First-principles data

Ti6ZnBi (space group P-6m2) was studied in r2SCAN meta-GGA, where its total spin moment per formula unit equals 0.3 μB. Within r2SCAN meta-GGA, tetragonal Al3Cu2Fe (space group #123) is found to have a total spin moment of 0.00 μB/formula unit. Within DFT (PBE), orthorhombic Si2CN4 (space group #41) is found to have a magnetic moment of 0.00 μB per formula unit. Within HSEsol, tetragonal GaNaGeSe4 (space group #82) is found to have a magnetic moment of 0.00 μB/formula unit.